First-principles data

With PBEsol+DMFT, we obtain for Ba2RuNbO6 [P4/mmm] (P4/mmm order with 33% unlike pairs) a linear specific heat coefficient γ of 26.86 mJ/(mol K²).